When KNiRuCl6 (space group P312, #149) is calculated with r²SCAN+U+rVV10, the in-plane (ab) hole effective mass is 9.1 mₑ and the effective mass of holes in the c direction is 26 mₑ.
We ran DFT-r2SCAN on Rb2GeCl2F4 (space group C2/m, #12) and found that its hole mass along the b-axis is 3.7 mₑ and its hole effective mass along a is 7.0 mₑ.